Simulation summary

compound & space group & method & elastic constant C44 [GPa] & Poisson's ratio (Hill average) & longitudinal speed of sound in a polycrystal [km/s] & transverse speed of sound in a polycrystal [km/s] & elastic Debye temperature [K] \\
\hline
Nb4Rh4Ga2BiSb & I-4 & MACE-MPA-0 (machine-learned potential) & 69.11 & 0.327 & 5.223 & 2.648 & 328.9 \\